DFT results

| formula | symmetry | theory | result |
|---|---|---|---|
| orthorhombic Al₃AsIn₃P₅ | Pmm2, orthorhombic | MACE-MPA-0 (machine-learned potential) | cell volume 286.5 Å³; number of atoms in the cell 12 |
| face-centered cubic Ru | - | DFT (PBE) | cell volume 55.42 Å³; number of atoms in the cell 4 |
| rhombohedral Mg₂MnO₆W | R3, rhombohedral | PBE0 | cell volume (hexagonal axes, 30 atoms) 326.1 Å³ |
| tetragonal MgPd₆Sc | P4/mmm, tetragonal | SOGGA | cell volume (Z = 1) 119.7 Å³ |
| orthorhombic CuScSeSrTe₂ | Cmcm, orthorhombic | r2SCAN+rVV10 | cell volume 612.7 Å³; number of atoms in the cell 24 |
| cubic As₃In₄N | P4̄3m, cubic | DFT (PBE) | cell volume 203.9 Å³; number of formula units Z 1 |
| tetragonal CsNaP₂Zn₂ | P4mm, tetragonal | MACE-MPA-0 (machine-learned potential) | cell volume 150.4 Å³; number of atoms in the cell 6 |
| monoclinic Ga₃PtY₃ | C2/m, monoclinic | r2SCAN meta-GGA | cell volume 618.2 Å³; number of atoms in the cell 28; volume per atom 22.08 Å³ |
| rock-salt InP | - | DFT (PBEsol) | cell volume (8 atoms) 162.5 Å³; volume per atom 20.31 Å³ |
| Gd2B | R-3m | PBEsol+U | cell volume (hexagonal axes) 221.7 Å³; number of formula units Z 3 |
| orthorhombic PbS₂ | Pnnm, orthorhombic | r2SCAN meta-GGA | cell volume (6 atoms) 168.7 Å³ |
| monoclinic Be₂Gd₂O₅ | C2/c, monoclinic | PBE+U | cell volume 388.8 Å³; number of atoms in the cell 36 |
| NiAs-type NbS | - | DFT-LDA | cell volume (4 atoms) 59.22 Å³ |
| orthorhombic Bi₂I₄O₁₃ | P2₁2₁2₁, orthorhombic | DFT (PBE) | cell volume 1280 Å³; number of formula units Z 4 |
| monoclinic BaSTe | P2₁/m, monoclinic | rev-vdW-DF2 | cell volume 196.1 Å³; number of formula units Z 2; volume per atom 32.69 Å³ |
| monoclinic HgS₂V | P2/c, monoclinic | r2SCAN meta-GGA | cell volume 169.4 Å³; number of formula units Z 2 |
| LaBiAs | P4/nmm | r2SCAN meta-GGA | cell volume 175.3 Å³; number of formula units Z 2 |
| Cu2ClBr | P3m1 | PET-MAD-S 1.6 (machine-learned potential) | cell volume 249.7 Å³; number of atoms in the cell 12 |
| Ag4Hf3S8 | P4332 | r2SCAN+rVV10 | cell volume 1253 Å³; number of atoms in the cell 60; volume per atom 20.89 Å³ |
| rhombohedral GaInO₆Sc₂ | R3, rhombohedral | DFT (PBE) | cell volume (hexagonal axes) 353.8 Å³; number of atoms in the cell 30 |
| Li2ThSnSe4 | P2/m | PET-MAD-S 1.6 (machine-learned potential) | cell volume 196.9 Å³; number of atoms in the cell 8 |
| monoclinic HfSi₂V | P2₁/m, monoclinic | PET-MAD-S 1.6 (machine-learned potential) | cell volume 119.8 Å³; number of formula units Z 2 |
| monoclinic AlIn₂ | C2/c, monoclinic | r2SCAN meta-GGA | cell volume (12 atoms) 280.1 Å³ |
| Gd2Co7-type Ni₇Y₂ | - | DFT (PBEsol) | cell volume (hexagonal axes) 732.2 Å³; number of atoms in the cell 54; volume per atom 13.56 Å³ |
| rhombohedral CrF₆Ni | R3̄, rhombohedral | PET-OMat-S (machine-learned potential) | cell volume (hexagonal axes) 304.9 Å³; number of formula units Z 3 |
| trigonal CsK₂O₈ScV₂ | P3̄m1, trigonal | DFT (PBE) | cell volume 234.1 Å³; number of atoms in the cell 14; volume per atom 16.72 Å³ |
| orthorhombic CeGe₂Pt | Immm, orthorhombic | r2SCAN meta-GGA | cell volume 650.2 Å³; number of atoms in the cell 32 |
| monoclinic NaNiO₂ | - | HSE06 hybrid DFT | cell volume (8 atoms) 78.32 Å³; volume per atom 9.790 Å³ |
| Ta2NbC3 | I4/mmm | DFT (PBE) | cell volume (12 atoms) 134.9 Å³ |
| GaB7N4P4 | Pmm2 | PBE+D3(BJ) | cell volume (Z = 1) 199.0 Å³; volume per atom 12.44 Å³ |
| Na2InBS4 | I-4 | HSE06 hybrid DFT | cell volume (16 atoms) 344.4 Å³; volume per atom 21.53 Å³ |
| CdCoTc2O6 | R3 | r2SCAN+U | cell volume (hexagonal axes, Z = 3) 335.1 Å³; volume per atom 11.17 Å³ |